Computed values

Cu2GeTeSe2 (Cc) by r2SCAN+rVV10 => volume 22.8 Å³ per atom